DFT results

Rb4LiSn8TeBr3Cl16 [P1] / HSEsol / cell volume V 985.7 Å³ / number of atoms in the cell 33
cesium iron molybdenum oxide CsFeMoO$_5$ [Pnma] / r2SCANh / cell volume V (Z = 4) 675.5 Å³ / volume per atom 21.11 Å³
strontium titanium oxide Sr$_3$TiO$_5$ [I4/mcm] / MACE-MPA-0 (machine-learned potential) / cell volume V (36 atoms) 566.3 Å³
vanadium rhenium osmium silicide V$_2$Re$_2$OsSi [P$\bar{3}$m1] / r2SCAN meta-GGA / cell volume V (6 atoms) 80.40 Å³
Hf$_4$ZrS$_8$Te$_2$ [C2/m] / r2SCAN+D3(BJ) / cell volume V 747.6 Å³ / number of formula units Z 2
NaLu$_2$O$_2$N [P$\bar{3}$m1] / r2SCAN meta-GGA / cell volume V (Z = 1) 78.96 Å³
silica (SiO$_2$) [Pccn] / Tersoff (force field) / cell volume V (Z = 8) 353.2 Å³
copper barium hydride CuBaH$_3$ [Pm$\bar{3}$m] / DFT (PBEsol) / cell volume V 57.94 Å³ / number of formula units Z 1
scandium gallium nitride Sc$_6$GaN$_7$ [R$\bar{3}$] / PET-OMat-S (machine-learned potential) / cell volume V (hexagonal axes) 476.0 Å³ / number of atoms in the cell 42
In$_2$PAs [R$\bar{3}$m] / DFT (PBEsol) / cell volume V (hexagonal axes) 257.6 Å³ / number of formula units Z 3 / volume per atom 21.47 Å³
yttrium chloride (YCl$_3$) [P6$_3$/m] / r2SCAN+rVV10 / cell volume V 188.1 Å³ / number of atoms in the cell 8
platinum tungsten sulfide PtWS$_4$ [P2/m] / rev-vdW-DF2 / cell volume V (6 atoms) 113.4 Å³ / volume per atom 18.90 Å³
PtNiGeSi [P4mm] / DFT (PBEsol) / cell volume V 54.83 Å³ / number of formula units Z 1 / volume per atom 13.71 Å³
NaCaP$_3$O$_9$ [P$\bar{1}$] / r2SCAN meta-GGA / cell volume V (28 atoms) 348.6 Å³
intermetallic TiRuAl$_5$ [P4/mmm] / SCAN / cell volume V (Z = 1) 111.0 Å³
lanthanum yttrium tantalum oxide LaYTa$_2$O$_8$ [C2] / DFT (PBE) / cell volume V 318.0 Å³ / number of atoms in the cell 24 / volume per atom 13.25 Å³